DFT results

GaB2P2Sb in No. 156 by GLLB-SC => harmonic mean of the directional hole effective masses 0.242 m0